Simulation summary

r²SCAN gives Ca₅PdPt₄ (P4/mmm) a unit cell volume of 209.4 Å³ and a number of atoms in the cell of 10. r²SCAN gives Ba₂PdGe₃ (Fmmm) a volume of the conventional unit cell (48 atoms) of 1305 Å³ and a volume per atom of 27.19 Å³.